r2SCAN+rVV10 with HSE06 band edges predicts that the point defect Ge<sub>As</sub> in alpha-arsenic telluride (C2/m) (site 4i at 0.29 0 0.86, in the growth that favours it most) (remark: further charges may be stable) has a defect formation energy of the 0 charge state for E<sub>F</sub> at the valence band edge of 0.48 eV and a defect formation energy of the -1 charge state for E<sub>F</sub> at the valence band edge of 0.57 eV.
r2SCAN with HSE06 band edges predicts that Ba vacancy in BaAu2O4 (I41/a) (in equilibrium with the phases into which the crystal would decompose) has a defect formation energy of the -2 charge state for E<sub>F</sub> at the valence band edge of 6.94 eV.
r2SCAN with HSE06 band edges gives interstitial Ge in CaGeO3 wollastonite (P-1) (in the growth that favours it most) (remark: further charges may be stable) a defect formation energy of the +4 charge state for E<sub>F</sub> at the valence band edge of -7.45 eV, a defect formation energy of the +3 charge state for E<sub>F</sub> at the valence band edge of -5.80 eV, a defect formation energy of the +2 charge state for E<sub>F</sub> at the valence band edge of -4.57 eV and a defect formation energy of the 0 charge state for E<sub>F</sub> at the valence band edge of 3.11 eV.
r2SCAN with HSE06 band edges gives the point defect Ge<sub>Sb</sub> in Ga<sub>3</sub>O<sub>14</sub>SbSi<sub>2</sub>Sr<sub>3</sub> (P321) (in the growth that favours it most) (remark: further charges may be stable) a defect formation energy of the -1 charge state for E<sub>F</sub> at the valence band edge of 2.88 eV.
r2SCAN with HSE06 band edges gives the point defect Mg<sub>Y</sub> in rhombohedral yttrium oxyfluoride (in the growth that favours it most) a defect formation energy of the +2 charge state for E<sub>F</sub> at the valence band edge of 0.12 eV, a defect formation energy of the +1 charge state for E<sub>F</sub> at the valence band edge of 0.87 eV, a defect formation energy of the 0 charge state for E<sub>F</sub> at the valence band edge of 2.72 eV and a defect formation energy of the -1 charge state for E<sub>F</sub> at the valence band edge of 3.96 eV.
r2SCAN with HSE06 band edges predicts that the point defect H<sub>i</sub> in β-hafnium molybdate (C2/c) (in the growth that favours it most) has a defect formation energy of the +1 charge state for E<sub>F</sub> at the valence band edge of -2.43 eV and a defect formation energy of the 0 charge state for E<sub>F</sub> at the valence band edge of 0.86 eV.
r2SCAN with HSE06 band edges gives the point defect v<sub>Ru</sub> in laurite (ruthenium disulfide) (in the growth that favours it most) a defect formation energy of the -2 charge state for E<sub>F</sub> at the valence band edge of 4.20 eV.
r2SCAN with HSE06 band edges gives the point defect v<sub>Zn</sub> in chalcopyrite zinc germanium arsenide (in the growth that favours it most) a defect formation energy of the 0 charge state for E<sub>F</sub> at the valence band edge of 2.13 eV, a defect formation energy of the -1 charge state for E<sub>F</sub> at the valence band edge of 2.14 eV and a defect formation energy of the -2 charge state for E<sub>F</sub> at the valence band edge of 2.20 eV.
r2SCAN with HSE06 band edges predicts that the point defect Ga<sub>i</sub> in beta-gallium(III) selenide (in the growth that favours it most) has a defect formation energy of the +3 charge state for E<sub>F</sub> at the valence band edge of -1.03 eV, a defect formation energy of the +2 charge state for E<sub>F</sub> at the valence band edge of 0.10 eV, a defect formation energy of the +1 charge state for E<sub>F</sub> at the valence band edge of 0.96 eV, a defect formation energy of the 0 charge state for E<sub>F</sub> at the valence band edge of 2.83 eV and a defect formation energy of the -1 charge state for E<sub>F</sub> at the valence band edge of 4.81 eV.
r2SCAN with HSE06 band edges predicts that the point defect F<sub>O</sub> in γ-bismuth triborate (site 4e at 0.23 0.58 0.94, in the growth that favours it most) has a defect formation energy of the +1 charge state for E<sub>F</sub> at the valence band edge of -2.28 eV, a defect formation energy of the 0 charge state for E<sub>F</sub> at the valence band edge of 1.36 eV and a defect formation energy of the -1 charge state for E<sub>F</sub> at the valence band edge of 5.91 eV.
r2SCAN+rVV10 with HSE06 band edges gives the point defect H<sub>i</sub> in CdMg<sub>2</sub>Se<sub>4</sub>Zn (I-42m) (in the growth that favours it most) a defect formation energy of the +1 charge state for E<sub>F</sub> at the valence band edge of 0.39 eV and a defect formation energy of the -1 charge state for E<sub>F</sub> at the valence band edge of 3.88 eV.
r2SCAN with HSE06 band edges predicts that the point defect v<sub>Si</sub> in BaSiO<sub>3</sub> (barium metasilicate) (R-3m) (site 6c at 0 0 0.38, in the growth that favours it most) has a defect formation energy of the +2 charge state for E<sub>F</sub> at the valence band edge of 3.28 eV, a defect formation energy of the +1 charge state for E<sub>F</sub> at the valence band edge of 3.71 eV, a defect formation energy of the 0 charge state for E<sub>F</sub> at the valence band edge of 3.72 eV, a defect formation energy of the -1 charge state for E<sub>F</sub> at the valence band edge of 4.91 eV, a defect formation energy of the -2 charge state for E<sub>F</sub> at the valence band edge of 4.95 eV and a defect formation energy of the -3 charge state for E<sub>F</sub> at the valence band edge of 6.35 eV.
r2SCAN with HSE06 band edges predicts that the point defect v<sub>O</sub> in IrO<sub>6</sub>Y<sub>3</sub> (R-3) (site 18f at 0.04 0.21 0.4, in the growth that favours it most) (remark: further charges may be stable) has a defect formation energy of the +1 charge state for E<sub>F</sub> at the valence band edge of 2.26 eV and a defect formation energy of the 0 charge state for E<sub>F</sub> at the valence band edge of 3.16 eV.
r2SCAN with HSE06 band edges predicts that the point defect v<sub>Si</sub> in Cu<sub>2</sub>MgS<sub>4</sub>Si (Pmn2<sub>1</sub>) (in the growth that favours it most) has a defect formation energy of the +1 charge state for E<sub>F</sub> at the valence band edge of 3.66 eV, a defect formation energy of the -3 charge state for E<sub>F</sub> at the valence band edge of 8.58 eV and a defect formation energy of the -4 charge state for E<sub>F</sub> at the valence band edge of 11.32 eV.
r2SCAN with HSE06 band edges predicts that the point defect O<sub>i</sub> in α-PbO2-type tin dioxide (in the growth that favours it most) has a defect formation energy of the +3 charge state for E<sub>F</sub> at the valence band edge of 1.74 eV, a defect formation energy of the +2 charge state for E<sub>F</sub> at the valence band edge of 1.62 eV, a defect formation energy of the +1 charge state for E<sub>F</sub> at the valence band edge of 2.60 eV, a defect formation energy of the 0 charge state for E<sub>F</sub> at the valence band edge of 4.01 eV, a defect formation energy of the -1 charge state for E<sub>F</sub> at the valence band edge of 7.51 eV and a defect formation energy of the -2 charge state for E<sub>F</sub> at the valence band edge of 10.93 eV.
r2SCAN with HSE06 band edges predicts that the point defect Cl<sub>O</sub> in rhombohedral copper scandium oxide (in the growth that favours it most) (remark: further charges may be stable) has a defect formation energy of the +1 charge state for E<sub>F</sub> at the valence band edge of 0.98 eV and a defect formation energy of the -1 charge state for E<sub>F</sub> at the valence band edge of 6.55 eV.